Calculated properties

When YNi5P2 (space group Immm) is calculated with r2SCAN, the second-order elastic constant C44 is 44.3 GPa, the second-order elastic constant C55 is 90.4 GPa and the second-order elastic constant C66 is 78.9 GPa.

When BaSbO2Cl (space group Cmcm) is calculated with r2SCAN, the second-order elastic constant C44 is 31.7 GPa, the second-order elastic constant C55 is 10.0 GPa and the second-order elastic constant C66 is 20.9 GPa.

When AlGa3Zn4 (space group C2/m) is calculated with r2SCAN, the second-order elastic constant C46 is 0.3 GPa.

When SrGa4 (space group I4/mmm) is calculated with r2SCAN, the second-order elastic constant C11 is 96.2 GPa, the second-order elastic constant C12 is 44.1 GPa, the second-order elastic constant C13 is 29.6 GPa, the second-order elastic constant C33 is 128 GPa, the second-order elastic constant C44 is 26.3 GPa and the second-order elastic constant C66 is 40.7 GPa.

When La6P5S (space group C2/m) is calculated with r²SCAN+rVV10, the second-order elastic constant C44 is 63.6 GPa, the second-order elastic constant C55 is 63.3 GPa, the second-order elastic constant C66 is 49.1 GPa, the second-order elastic constant C15 is -20.0 GPa, the second-order elastic constant C25 is 20.1 GPa and the second-order elastic constant C35 is 0.1 GPa.

When Bi2SrBaO6 (space group P21) is calculated with r2SCAN, the second-order elastic constant C11 is 179 GPa, the second-order elastic constant C12 is 92.5 GPa, the second-order elastic constant C13 is 80.3 GPa, the second-order elastic constant C22 is 182 GPa, the second-order elastic constant C23 is 74.8 GPa and the second-order elastic constant C33 is 167 GPa.

We ran r2SCAN on Ag5TeO6 (space group C2/m) (remark: elastically unstable) and found that its second-order elastic constant C11 is 110 GPa, its second-order elastic constant C12 is 86.0 GPa, its second-order elastic constant C13 is 82.9 GPa, its second-order elastic constant C22 is 124 GPa, its second-order elastic constant C23 is 78.0 GPa and its second-order elastic constant C33 is 128 GPa.

When ZrSr2F8 (space group C2/m) is calculated with r2SCAN, the second-order elastic constant C11 is 78.0 GPa, the second-order elastic constant C12 is 60.3 GPa, the second-order elastic constant C13 is 36.8 GPa, the second-order elastic constant C22 is 187 GPa, the second-order elastic constant C23 is 43.3 GPa and the second-order elastic constant C33 is 93.6 GPa.

When C20H20Cl2N4PtS4 (space group P-1) is calculated with r²SCAN+rVV10, the second-order elastic constant C45 is -0.4 GPa, the second-order elastic constant C46 is 1.1 GPa and the second-order elastic constant C56 is 1.3 GPa.

We ran r²SCAN+rVV10 on In2BiTe3 (space group Immm) and found that its second-order elastic constant C11 is 61.3 GPa, its second-order elastic constant C12 is 25.5 GPa, its second-order elastic constant C13 is 36.8 GPa, its second-order elastic constant C22 is 102 GPa, its second-order elastic constant C23 is 25.4 GPa and its second-order elastic constant C33 is 60.6 GPa.

We ran r2SCAN on ilmenite CdSnO3 (space group R-3) and found that its second-order elastic constant C15 is 4.6 GPa.

When Ca4Ir8P7 (space group P21/m) is calculated with r2SCAN, the second-order elastic constant C44 is 76.4 GPa, the second-order elastic constant C55 is 62.5 GPa, the second-order elastic constant C66 is 61.4 GPa, the second-order elastic constant C15 is 15.4 GPa, the second-order elastic constant C25 is -0.5 GPa and the second-order elastic constant C35 is -2.6 GPa.

We ran r2SCAN on AlNb3B8 (space group P6/mmm) and found that its second-order elastic constant C11 is 582 GPa, its second-order elastic constant C12 is 53.2 GPa, its second-order elastic constant C13 is 163 GPa, its second-order elastic constant C33 is 382 GPa and its second-order elastic constant C44 is 124 GPa.

When In12La3Ca (space group P4/mmm) is calculated with r2SCAN, the second-order elastic constant C11 is 83.3 GPa, the second-order elastic constant C12 is 35.7 GPa, the second-order elastic constant C13 is 35.2 GPa, the second-order elastic constant C33 is 81.5 GPa, the second-order elastic constant C44 is 32.2 GPa and the second-order elastic constant C66 is 29.7 GPa.

We ran r²SCAN+rVV10 on C14H11ClF3N (space group P-1) and found that its second-order elastic constant C44 is 8.5 GPa, its second-order elastic constant C55 is 13.0 GPa, its second-order elastic constant C66 is 11.4 GPa, its second-order elastic constant C14 is -6.8 GPa, its second-order elastic constant C15 is 8.0 GPa and its second-order elastic constant C16 is -9.3 GPa.

We ran r2SCAN on Bi3O5 (space group P-1) and found that its second-order elastic constant C44 is 32.7 GPa, its second-order elastic constant C55 is 42.6 GPa, its second-order elastic constant C66 is 21.9 GPa, its second-order elastic constant C14 is -2.4 GPa, its second-order elastic constant C15 is 9.9 GPa and its second-order elastic constant C16 is 8.9 GPa.